Calculated properties

ScAlO3 perovskite in Pnma, at 300 K | r²SCAN | lattice thermal conductivity along the a axis: 12 W/(m·K) | b-axis lattice thermal conductivity: 11 W/(m·K) | lattice part of the thermal conductivity along c: 13 W/(m·K)
CaAl4Te7 in Pmn21, T = 300 K | r²SCAN+rVV10 | lattice heat conductivity: 1.6 W/(m·K) | lattice thermal conductivity κl in the absence of isotopic disorder: 1.6 W/(m·K) | lattice thermal conductivity at a crystallite size of 100 nm: 1.0 W/(m·K) | lattice thermal diffusivity αL: 1.4 mm²/s | isochoric heat capacity per unit volume: 1.12 MJ/(m³ K) | heat-capacity-weighted anharmonic phonon linewidth as a percentage of frequency: 1.4
alpha-titanium nitride bromide, T = 300 K | r²SCAN+rVV10 | lattice heat conductivity: 10 W/(m·K) | lattice thermal conductivity κl in the absence of isotopic disorder: 11 W/(m·K) | lattice thermal conductivity at a crystallite size of 100 nm: 6.7 W/(m·K) | lattice thermal diffusivity αL: 5.7 mm²/s | isochoric heat capacity per unit volume: 1.83 MJ/(m³ K) | heat-capacity-weighted anharmonic phonon linewidth as a percentage of frequency: 2.0
CsSnSe2S in P-1, at 300 K | r²SCAN+rVV10 | lattice thermal conductivity along the a axis: 1.3 W/(m·K) | b-axis lattice thermal conductivity: 0.91 W/(m·K) | lattice part of the thermal conductivity along c: 0.51 W/(m·K)
D88 Zr5Si3, T = 600 K | r²SCAN (remark: metallic, and in good metals electrons carry most of the heat; by r2SCAN, their part is 19 W/(m K) at 300 K; the lattice part leaves out scattering by electrons, so may be too high) | lattice thermal conductivity along the a axis: 5.7 W/(m·K) | b-axis lattice thermal conductivity: 5.7 W/(m·K) | lattice part of the thermal conductivity along c: 8.7 W/(m·K)
CaSnSe3 in R-3, T = 300 K | r²SCAN+rVV10 | lattice thermal conductivity along the a axis: 2.4 W/(m·K) | b-axis lattice thermal conductivity: 2.4 W/(m·K) | lattice part of the thermal conductivity along c: 2.1 W/(m·K)
Na2Pd3O4 in Immm, T = 600 K | r²SCAN | lattice thermal conductivity along the a axis: 14 W/(m·K) | b-axis lattice thermal conductivity: 9.8 W/(m·K) | lattice part of the thermal conductivity along c: 2.4 W/(m·K)
Sr2AuP in P21/m, T = 600 K | r²SCAN+rVV10 | lattice heat conductivity: 1.0 W/(m·K) | lattice thermal conductivity κl in the absence of isotopic disorder: 1.0 W/(m·K) | lattice thermal conductivity at a crystallite size of 100 nm: 0.80 W/(m·K) | lattice thermal diffusivity αL: 0.67 mm²/s | isochoric heat capacity per unit volume: 1.50 MJ/(m³ K) | heat-capacity-weighted anharmonic phonon linewidth as a percentage of frequency: 4.6
ZnCr2O6 in C2/m, T = 300 K | r²SCAN+U | lattice heat conductivity: 2.0 W/(m·K) | lattice thermal conductivity κl in the absence of isotopic disorder: 2.0 W/(m·K) | lattice thermal conductivity at a crystallite size of 100 nm: 1.8 W/(m·K) | lattice thermal diffusivity αL: 0.82 mm²/s | isochoric heat capacity per unit volume: 2.45 MJ/(m³ K) | heat-capacity-weighted anharmonic phonon linewidth as a percentage of frequency: 7.7
Sr3BiO3Cl3 in Pnma, T = 300 K | r²SCAN | lattice thermal conductivity along the a axis: 1.2 W/(m·K) | b-axis lattice thermal conductivity: 1.3 W/(m·K) | lattice part of the thermal conductivity along c: 0.65 W/(m·K)
TaNbO2N2 in C2/m, T = 600 K | r²SCAN | lattice heat conductivity: 4.2 W/(m·K) | lattice thermal conductivity κl in the absence of isotopic disorder: 4.2 W/(m·K) | lattice thermal conductivity at a crystallite size of 100 nm: 3.3 W/(m·K) | lattice thermal diffusivity αL: 1.5 mm²/s | isochoric heat capacity per unit volume: 2.80 MJ/(m³ K) | heat-capacity-weighted anharmonic phonon linewidth as a percentage of frequency: 5.1
Sr2In2O5 in C2/m, T = 300 K | r²SCAN | lattice thermal conductivity along the a axis: 6.0 W/(m·K) | b-axis lattice thermal conductivity: 5.9 W/(m·K) | lattice part of the thermal conductivity along c: 4.6 W/(m·K)
B-type Sc2O3 in C2/m, at 300 K | r²SCAN | lattice thermal conductivity along the a axis: 5.3 W/(m·K) | b-axis lattice thermal conductivity: 7.9 W/(m·K) | lattice part of the thermal conductivity along c: 5.2 W/(m·K) [measured: Sc2O3 (Ia-3): thermal conductivity 16.5 W/(m K) (undoped); Sc2O3 (bixbyite, Ia-3): thermal conductivity 16.5 W/(m K) (303 K, undoped)]
AlSiO3 in P-31m, T = 600 K | r²SCAN | lattice thermal conductivity along the a axis: 28 W/(m·K) | b-axis lattice thermal conductivity: 28 W/(m·K) | lattice part of the thermal conductivity along c: 18 W/(m·K)